## TaRh2 in C2/m, monoclinic
optPBE-vdW results
volume of the unit cell: 92.83 Å³
number of atoms in the cell: 6
volume per atom: 15.47 Å³

## CsTl2NbTe4 in I-42m
DFT-PBEsol results
volume of the unit cell: 605.3 Å³
number of atoms in the cell: 16
volume per atom: 37.83 Å³

## BaSiI in I-4
DFT-r2SCAN results
volume of the unit cell (Z = 8): 1023 Å³

## Sc4Sb2AsTe in Cmmm
HISS results
volume of the unit cell (Z = 2): 382.9 Å³

## α-gallium oxide in R-3c, rhombohedral
SevenNet-0 (machine-learned potential) results
volume of the unit cell (hexagonal axes): 301.6 Å³
number of atoms in the cell: 30

## Cu6InSn in P4/mmm, tetragonal
PBE+D3(BJ) results
volume of the unit cell (8 atoms): 112.4 Å³
volume per atom: 14.05 Å³

## Ba2CaTi3O9 in Amm2, orthorhombic
rigid-ion Morse (force field) results
remark: doubtful
volume of the unit cell (30 atoms): 370.6 Å³

## LaRu2In2B in P4/mmm, tetragonal
DFT-r2SCAN results
volume of the unit cell: 112.6 Å³
number of formula units Z: 1

## CrGaF5 in Immm, orthorhombic
DFT-PBEsol results
volume of the unit cell: 179.6 Å³
number of atoms in the cell: 14

## Mg3Si9B36C in R3m, rhombohedral
DFT-r2SCAN results
volume of the unit cell (hexagonal axes, Z = 3): 1442 Å³
volume per atom: 9.810 Å³

## Gd2TaSnC2 in P63/mmc
DFT-r2SCAN results
volume of the unit cell (12 atoms): 213.7 Å³

## CaTiO3 (calcium titanate) in P4mm, tetragonal
r²SCAN+D3(BJ)-ATM results
volume of the unit cell: 57.97 Å³
number of formula units Z: 1

## Pb3ZrSn2O9 in Pmm2, orthorhombic
SevenNet-l3i5 (machine-learned potential) results
volume of the unit cell (Z = 1): 219.0 Å³

## Fe3Co2PtNi2 in Fmmm
DFT-HSE06 results
remark: doubtful: the cell isn't fully relaxed
volume of the unit cell: 399.5 Å³
number of atoms in the cell: 32

## Zn6SeTe5 in P3m1, trigonal
MACE-MPA-0 (machine-learned potential) results
volume of the unit cell: 345.9 Å³
number of atoms in the cell: 12

## SiN2 in Pa-3, cubic
DFT-HSE06 results
volume of the unit cell (Z = 4): 86.31 Å³

## Fe2Pd in P-3m1, trigonal
DFT-PBEsol results
volume of the unit cell (3 atoms): 38.19 Å³
volume per atom: 12.73 Å³

## ordered W0.5Mo0.5SSe in P-6m2, hexagonal
PBE+D3(BJ) results
volume of the unit cell: 111.1 Å³
number of atoms in the cell: 6

## PtAu in R-3m, rhombohedral
SevenNet-l3i5 (machine-learned potential) results
volume of the unit cell (hexagonal axes): 100.9 Å³
number of formula units Z: 3

## K2Sr2W3O12 in C222
DFT-r2SCAN results
volume of the unit cell (38 atoms): 743.7 Å³

## ordered Hf0.25Zr0.75N in P-6m2, hexagonal
PET-OMat-S (machine-learned potential) results
volume of the unit cell (16 atoms): 192.7 Å³
volume per atom: 12.04 Å³

## ScRuAs in P-62m, hexagonal
DFT-r2SCAN results
volume of the unit cell (9 atoms): 145.3 Å³
volume per atom: 16.15 Å³

## La5AgIn4 in P4/mmm, tetragonal
DFT-PBEsol results
volume of the unit cell (Z = 1): 286.8 Å³
volume per atom: 28.68 Å³

## Hg3NF3 in Pm-3m
DFT-PBEsol results
volume of the unit cell (7 atoms): 109.8 Å³
volume per atom: 15.69 Å³

## Cd2HgS2Se in Cmc21
mBEEF results
volume of the unit cell: 649.6 Å³
number of formula units Z: 4

## NiPtGe in P4/nmm, tetragonal
DFT-r2SCAN results
volume of the unit cell: 81.42 Å³
number of formula units Z: 2
volume per atom: 13.57 Å³

## BaCrSb2 in I4/mmm, tetragonal
MACE-MPA-0 (machine-learned potential) results
volume of the unit cell: 496.9 Å³
number of atoms in the cell: 16

## Li2FeGeO4 in I212121
r²SCAN+U results
volume of the unit cell (Z = 4): 370.9 Å³

## LaAu2Al in R-3m, rhombohedral
HSE12s results
volume of the unit cell (hexagonal axes): 274.0 Å³
number of formula units Z: 3
volume per atom: 22.83 Å³

## Ca2SeF2 in I4/mmm, tetragonal
r²SCAN+SOC results
volume of the unit cell: 174.7 Å³
number of atoms in the cell: 10

## Ba2RhPdB2N2 in P-4m2, tetragonal
DFT-r2SCAN results
volume of the unit cell: 129.0 Å³
number of atoms in the cell: 8

## ZnB2S4O16 in P2_1/c, monoclinic
DFT-r2SCAN results
volume of the unit cell (Z = 2): 541.4 Å³